DFT results

Task: estimate the DFT (r2SCAN) result for trigonal In$_2$Ga$_2$PAs$_3$ (P3m1) (uniaxial strain ∥ [0001]: +3.6%, transverse dimensions constant).
Answer: minimum optical phonon frequency ω$_{min}$ at the Γ point (imaginary modes negative) 41.55 cm⁻¹

Q: What does DFT (LDA) give for monoclinic ZrTeS$_4$ (P2/m) (under +3.6% shear between [100] and [010])?
A: The minimum optical phonon frequency ω$_{min}$ at the Γ point (imaginary modes negative) is 55.05 cm⁻¹.

Q: What does DFT (r2SCAN) give for hexagonal Zr$_2$AgAuZn$_2$ (P$\bar{6}$m2) (2.5 GPa)?
A: The minimum optical phonon frequency ω$_{min}$ at the Γ point (imaginary modes negative) is 85.22 cm⁻¹.

Q: What does DFT-PBEsol give for rhombohedral TiNbC$_2$ (R3m)?
A: The minimum optical phonon frequency ω$_{min}$ at the Γ point (imaginary modes negative) is 201.7 cm⁻¹.

Task: estimate the r²SCAN+D3(BJ)-ATM result for tetragonal SrIn$_2$S$_4$ (I422).
Answer: minimum optical phonon frequency ω$_{min}$ at the Γ point (imaginary modes negative) 53.81 cm⁻¹, average ε$_∞$ 5.166, zero-frequency electronic refractive index (directional average) 2.273 and birefringence Δn (n$_e$ − n$_o$) 0.278

Task: estimate the DFT (r2SCAN) result for tetragonal Hf$_2$Pd$_3$Ag (P4mm) (under uniaxial strain of +1% in the [001] direction).
Answer: minimum optical phonon frequency ω$_{min}$ at the Γ point (imaginary modes negative) 76.89 cm⁻¹

Task: estimate the hybrid DFT (HSE06) result for CoPt5 (P4/mmm).
Answer: minimum optical phonon frequency ω$_{min}$ at the Γ point (imaginary modes negative) 41.26 cm⁻¹

Task: estimate the PET-MAD-S 1.6 (machine-learned potential) result for tetragonal MgScHf (I4mm).
Answer: minimum optical phonon frequency ω$_{min}$ at the Γ point (imaginary modes negative) 152.6 cm⁻¹

Task: estimate the MACE-MPA-0 (machine-learned potential) result for ScNb2Mn3 (P4/mmm) (at 2 GPa).
Answer: minimum optical phonon frequency ω$_{min}$ at the Γ point (imaginary modes negative) 87.23 cm⁻¹

Task: estimate the PET-MAD-S 1.6+D3(BJ) (machine-learned potential) result for trigonal InGeO$_3$ (P$\bar{3}$1m).
Answer: minimum optical phonon frequency ω$_{min}$ at the Γ point (imaginary modes negative) 83.95 cm⁻¹, orientation-averaged phonon thermal conductivity at 300 K 20.47 W/(m K), κ$_{lat}$ ⊥ c at 300 K 23.18 W/(m K), lattice thermal conductivity in the c direction at 300 K 15.06 W/(m K) and directionally averaged lattice thermal conductivity at 300 K without isotope scattering 20.70 W/(m K)

Task: estimate the DFT (r2SCAN) result for CsZnAs (C2/m) (at 4 GPa).
Answer: minimum optical phonon frequency ω$_{min}$ at the Γ point (imaginary modes negative) 47.49 cm⁻¹, average ε$_∞$ 6.952 and zero-frequency electronic refractive index (directional average) 2.637

Task: estimate the DFT (r2SCAN) result for trigonal BaSn$_2$ (P$\bar{3}$m1).
Answer: minimum optical phonon frequency ω$_{min}$ at the Γ point (imaginary modes negative) 85.69 cm⁻¹

Task: estimate the DFT-PBEsol result for tetragonal Sb$_4$AlNAs$_4$ (I$\bar{4}$).
Answer: minimum optical phonon frequency ω$_{min}$ at the Γ point (imaginary modes negative) 49.66 cm⁻¹

Q: What does PBEsol+D3(BJ)+SOC give for HfTeH2 (R3m)?
A: The minimum optical phonon frequency ω$_{min}$ at the Γ point (imaginary modes negative) is 142.5 cm⁻¹.

Q: What does rVV10 give for Ti2Sn3S7Se3 (P3m1)?
A: The minimum optical phonon frequency ω$_{min}$ at the Γ point (imaginary modes negative) is 15.08 cm⁻¹.

Task: estimate the DFT-PBEsol result for rhombohedral NaYIn$_2$Cl$_6$ (R3).
Answer: minimum optical phonon frequency ω$_{min}$ at the Γ point (imaginary modes negative) 41.42 cm⁻¹, average ε$_∞$ 3.620, zero-frequency electronic refractive index (directional average) 1.903 and birefringence Δn (n$_e$ − n$_o$) -0.028

Task: estimate the EAM (force field) result for Ag2Al (Cmmm) (remark: doubtful: it relaxed to a cell whose proportions differ from the given one's by over 8%).
Answer: minimum optical phonon frequency ω$_{min}$ at the Γ point (imaginary modes negative) 97.20 cm⁻¹

Task: estimate the DFT-PBEsol result for monoclinic Sr$_2$Ca$_4$TeSe$_5$ (C2) (under +2.25% shear between [100] and [010]).
Answer: minimum optical phonon frequency ω$_{min}$ at the Γ point (imaginary modes negative) 80.27 cm⁻¹

Q: What does PET-OMat-S (machine-learned potential) give for cubic HfAuAgZn (F$\bar{4}$3m)?
A: The minimum optical phonon frequency ω$_{min}$ at the Γ point (imaginary modes negative) is 94.56 cm⁻¹.

Task: estimate the DFT-PBEsol result for RbInSe (Cmcm).
Answer: minimum optical phonon frequency ω$_{min}$ at the Γ point (imaginary modes negative) 41.88 cm⁻¹

Task: estimate the DFT-PBEsol result for cubic Mo$_4$GeSn$_3$ (P$\bar{4}$3m).
Answer: minimum optical phonon frequency ω$_{min}$ at the Γ point (imaginary modes negative) -58.07 cm⁻¹

Q: What does SevenNet-l3i5 (machine-learned potential) give for rhombohedral BeZn$_4$S$_3$Te$_2$ (R3m)?
A: The minimum optical phonon frequency ω$_{min}$ at the Γ point (imaginary modes negative) is 30.09 cm⁻¹.

Task: estimate the hybrid DFT (HSE06) result for tetragonal SrMgPdGe$_2$ (I$\bar{4}$m2).
Answer: minimum optical phonon frequency ω$_{min}$ at the Γ point (imaginary modes negative) 88.02 cm⁻¹

Q: What does DFT (r2SCAN) give for rhombohedral PtSe (R3m) (+2% (0001) biaxial strain)?
A: The minimum optical phonon frequency ω$_{min}$ at the Γ point (imaginary modes negative) is 75.75 cm⁻¹.